WMoCuAl9 in P312, neutral Mo-on-Al antisite (site 2 of 4), 36-atom cell, from the pure elements by DFT-HSE06 (remark: doubtful: it includes the strain energy of another functional's geometry) => E_form -0.3 eV
zirconium triselenide (001) (P21/m)/aluminum antimonide (110) (F-43m) junction by r²SCAN+rVV10 => work of separation 0.316 J/m^2, minimum interfacial distance 2.35 Å, interface dipole barrier 0.277 eV
CoBaIO6 in P312 by r²SCAN + spin-orbit coupling => VB spin splitting 64 meV, spin splitting of the conduction band 11 meV
RuTaP in Pnma by DFT-r2SCAN => volumetric mass density 12.42 g cm⁻³, ΔE vs. competing phases -58 meV per atom, energy of cohesion 6.72 eV atom⁻¹, electronic DOS g(EF) 0.20 per eV per atom
C6H2CdN2O4 in P21/c by r²SCAN+rVV10 => minimum C–H interatomic distance 1.08 Å, minimum C–O interatomic distance 1.25 Å, minimum C–N interatomic distance 1.33 Å, minimum Cd–O interatomic distance 2.25 Å
SrIrAs in I41md by DFT-r2SCAN => Sr 4d projected DOS at the Fermi level (states/eV per Sr atom) 0.23, Ir 5d projected DOS at the Fermi level (states/eV per Ir atom) 0.70, As 4s projected DOS at the Fermi level (states/eV per As atom) 0.021, As 4p projected DOS at the Fermi level (states/eV per As atom) 0.40
sapphire (alumina), Ca replacing Al neighboring Mg replacing Al by DFT-r2SCAN => lowest energy found at a separation of 3.85 Å relative to the nearest-neighbor pair (charge state -2) -0.25 eV
pyrochlore gadolinium stannate, Gd vacancy (V_Gd) diffusion, ion charge: 3, path: the easiest by HSE06 on a learned potential's paths => E_mig 2.79 eV
Ga4Ir2NiSr in R-3m by DFT-r2SCAN => Sr 4d projected DOS at the Fermi level (states/eV per Sr atom) 0.41, Ni 3d projected DOS at the Fermi level (states/eV per Ni atom) 0.48, Ir 5d projected DOS at the Fermi level (states/eV per Ir atom) 0.49, Ga 4s projected DOS at the Fermi level (states/eV per Ga atom) 0.038, Ga 4p projected DOS at the Fermi level (states/eV per Ga atom) 0.25
GaIrTi in P-62m by PBEsol + spin-orbit coupling => intraband plasma frequency Ωp 1.6 eV, rms Fermi velocity √⟨v_F²⟩ 0.21 ×10⁶ m/s, electron–phonon coupling-weighted log-average phonon energy ħω_log 17 meV, coupling-weighted RMS phonon energy 21 meV, Eliashberg function moment 2∫ω α²F(ω) dω 87 meV², phonon energy ħω where cumulative λ(ω) reaches λ/2 18 meV
Au4SnSb2 in C2/c by DFT-r2SCAN => EFG tensor eigenvalue Vzz for Sn 14.6 ×10²¹ V/m², quadrupole asymmetry parameter for tin 0.53, EFG tensor eigenvalue Vzz for Sb -7.20 ×10²¹ V/m², quadrupole asymmetry parameter for antimony 0.32, modulus of the antimony nuclear quadrupole coupling e²Qq/h 94.5 MHz, highest-frequency Sb NQR line 27.8 MHz
Be2PbTl2F8 in R-3m by r²SCAN+rVV10 => formation enthalpy -2.9 eV atom⁻¹